First-principles data

Calculations on ordered Ta₀.₂₅Nb₀.₇₅NO (Cm, monoclinic) with PBEsol yield a unit cell volume (24 atoms) of 323.0 Å³.
Calculations on V2MoC3 (P-6m2) with r2SCAN yield a unit-cell volume of 56.88 Å³ and a number of atoms in the cell of 6.
With SevenNet-l3i5+D3(BJ) (machine-learned potential), we obtain for SnSiO₄ (P2, monoclinic) a cell volume of 249.9 Å³, a number of formula units Z of 3 and a volume per atom of 13.88 Å³.
Calculations on HfZrZn (Fmmm) with r2SCAN yield a unit cell volume of 470.4 Å³, a number of formula units Z of 8 and a volume per atom of 19.60 Å³.
Calculations on Sc4GeTe3 (Cmmm) with r2SCAN+rVV10 yield a unit cell volume (Z = 2) of 386.9 Å³.
With rVV10, we obtain for SrSnBr₄ (P4/nmm, tetragonal) a unit cell volume (12 atoms) of 381.5 Å³.
With PBEsol, we obtain for In₂AlAs₃ (P3m1, trigonal) a unit cell volume (Z = 1) of 158.1 Å³.
With MEAM (force field), we obtain for L10 CuPd (P4/mmm) a cell volume V of 25.41 Å³ and a number of formula units Z of 1.
Calculations on strontium pyroniobate (C2/m, monoclinic) with PBEsol yield a volume of the conventional unit cell of 386.2 Å³ and a number of formula units Z of 2.
Calculations on Ga2AsSb (Pmc21) with PW91 yield a unit cell volume of 214.4 Å³ and a number of formula units Z of 2.
With r2SCAN, we obtain for NiCoGe₄ (Cmmm, orthorhombic) a unit cell volume of 201.3 Å³, a number of formula units Z of 2 and a volume per atom of 16.77 Å³.
With r2SCAN, we obtain for Cu₅AgSe (P4/mmm, tetragonal) a volume of the conventional unit cell of 99.75 Å³, a number of formula units Z of 1 and a volume per atom of 14.25 Å³.
Calculations on Rb2CoAs2 (Cmcm) with PBE yield a cell volume of 605.8 Å³ and a number of formula units Z of 4.
Calculations on K6Si2OS6 (P21/c) with r2SCAN yield a unit cell volume of 793.2 Å³, a number of formula units Z of 2 and a volume per atom of 26.44 Å³.
With r2SCAN, we obtain for dimolybdenum carbide (P3̄m1, trigonal) a cell volume V of 37.46 Å³ and a number of formula units Z of 1.
With r2SCAN+U+rVV10, we obtain for Mg2Sc2Ti2O9 (P-3c1) a cell volume (30 atoms) of 321.3 Å³.
With r2SCAN+rVV10, we obtain for C₁₀H₈Cl₃NOS (P1̄, triclinic) a volume of the conventional unit cell of 577.4 Å³ and a number of formula units Z of 2.
With r2SCAN, we obtain for magnesium metagermanate ilmenite a unit cell volume (hexagonal axes) of 291.0 Å³, a number of formula units Z of 6 and a volume per atom of 9.700 Å³.
With r2SCAN, we obtain for Sr₂Au₃In₅ (Cmc2₁, orthorhombic) a unit cell volume of 979.6 Å³ and a number of atoms in the cell of 40.
With PBEsol, we obtain for TlSe-type In₀.₅Ga₀.₅Te a unit cell volume (16 atoms) of 453.0 Å³ and a volume per atom of 28.31 Å³.
Calculations on Y2Zn7Al (P4mm) with r2SCAN yield a conventional cell volume of 178.8 Å³, a number of formula units Z of 1 and a volume per atom of 17.88 Å³.
Calculations on Cs₂Hg₆S₇ (P4₂nm, tetragonal) with r2SCAN+D4 yield a unit cell volume of 828.9 Å³ and a number of atoms in the cell of 30.
Calculations on chalcopyrite silver aluminum sulfide with GAM yield a unit cell volume of 358.0 Å³ and a number of atoms in the cell of 16.
Calculations on A15 niobium-tin with r2SCAN yield a conventional cell volume (8 atoms) of 149.2 Å³.